{"formula": "MnCo2GaC", "sg": "P4/mmm", "xc": "r2SCAN meta-GGA", "cell volume [Å³]": 55.40, "number of formula units Z": 1}
{"formula": "Y-Fe-Ni-Pt compound YFeNi3Pt", "sg": "#187", "xc": "DFT (PBEsol)", "volume of the conventional unit cell [Å³]": 85.94, "number of atoms in the cell": 6}
{"formula": "indium selenide (InSe)", "sg": "#140", "xc": "MACE-MPA-0 (machine-learned potential)", "conventional cell volume (Z = 8) [Å³]": 468.9}
{"formula": "Ta-Mo compound TaMo", "sg": "#65", "xc": "PET-OMat-S (machine-learned potential)", "unit cell volume [Å³]": 67.65, "number of atoms in the cell": 4, "volume per atom [Å³]": 16.91}
{"formula": "titanium sulfide (Ti3S4)", "sg": "#176", "xc": "r2SCAN meta-GGA", "conventional cell volume (Z = 2) [Å³]": 265.2}
{"formula": "zirconium rhodium arsenide (ZrRhAs)", "sg": "#216", "xc": "r2SCAN meta-GGA", "conventional cell volume (Z = 4) [Å³]": 223.7}
{"formula": "cobalt iron antimonide (CoFeSb)", "sg": "#129", "xc": "PET-OMat-S (machine-learned potential)", "volume of the conventional unit cell (6 atoms) [Å³]": 91.84}
{"formula": "zirconium nickel aluminum antimonide (Zr2Ni2AlSb)", "sg": "#122", "xc": "r²SCAN+rVV10", "unit cell volume [Å³]": 433.4, "number of formula units Z": 4, "volume per atom [Å³]": 18.06}
{"formula": "TiRuNiZn", "sg": "Pmmm", "xc": "rSCAN", "unit cell volume (4 atoms) [Å³]": 52.08}
{"formula": "C6H18Cl3InO3S3", "sg": "#2", "xc": "r²SCAN+rVV10", "volume of the unit cell (Z = 2) [Å³]": 776.6}
{"formula": "zirconium antimonide (Zr2Sb)", "sg": "#139", "xc": "r2SCAN meta-GGA", "unit cell volume [Å³]": 272.3, "number of formula units Z": 4}
{"formula": "NaSc8(NH)(NH2)3F20", "sg": "#6", "xc": "r2SCAN meta-GGA", "cell volume [Å³]": 495.2, "number of formula units Z": 1}
{"formula": "Hf2NbSb2", "sg": "I4/mmm", "xc": "r2SCAN meta-GGA", "volume of the conventional unit cell [Å³]": 437.8, "number of atoms in the cell": 20}
{"formula": "CaMgRh2N2", "sg": "P4/mmm", "xc": "SevenNet-l3i5 (machine-learned potential)", "unit-cell volume [Å³]": 86.39, "number of formula units Z": 1}
{"formula": "gallium bismuth telluride (GaBiTe2)", "sg": "#166", "xc": "PET-OMat-S (machine-learned potential)", "cell volume (hexagonal axes) [Å³]": 380.3, "number of formula units Z": 3}
{"formula": "cesium thallium bromide (Cs4TlBr5)", "sg": "#166", "xc": "r²SCAN+rVV10", "unit-cell volume (hexagonal axes, Z = 3) [Å³]": 1112, "volume per atom [Å³]": 37.07}
{"formula": "ZrGeSi4N8", "sg": "Pm", "xc": "PET-OMat-S+D3(BJ) (machine-learned potential)", "volume of the conventional unit cell (Z = 1) [Å³]": 165.3}
{"formula": "hafnium carbide (Hf10C9)", "sg": "#15", "xc": "r2SCAN meta-GGA", "cell volume V [Å³]": 1001, "number of atoms in the cell": 76}
{"formula": "Sr2ScO3F", "sg": "P4/nmm", "xc": "DFT (PBEsol)", "cell volume [Å³]": 207.0, "number of formula units Z": 2}
{"formula": "A15 V3Ge", "sg": "#223", "xc": "HISS", "cell volume V (Z = 2) [Å³]": 103.9, "volume per atom [Å³]": 12.98}
{"formula": "magnesium zinc oxide (MgZn3O4)", "sg": "#9", "xc": "r2SCAN meta-GGA", "volume of the unit cell [Å³]": 379.3, "number of formula units Z": 4}
{"formula": "Ge2TeSe6", "sg": "C2/m", "xc": "rev-vdW-DF2", "cell volume [Å³]": 440.6, "number of atoms in the cell": 18, "volume per atom [Å³]": 24.48}
{"formula": "Tl3Cd2AsI4", "sg": "P-4m2", "xc": "r²SCAN+rVV10", "cell volume V [Å³]": 357.0, "number of atoms in the cell": 10}
{"formula": "Sc-Pd-Al compound ScPd2Al", "sg": "#194", "xc": "r2SCAN meta-GGA", "volume of the unit cell [Å³]": 135.8, "number of formula units Z": 2, "volume per atom [Å³]": 16.97}